First-principles data

r2SCAN meta-GGA gives monoclinic Ga4SnS7 [Pc] an electron density-of-states effective mass of 0.58 mₑ, a conduction band effective density of states N_c at 300 K of 1.1e+19 cm^-3, an energy separation to the next conduction band of 0.02 eV, an effective mass of a hole (m*_h) of 1.9 mₑ, a hole DOS effective mass of 2.3 mₑ and a valence band effective density of states N_v at 300 K of 8.5e+19 cm^-3.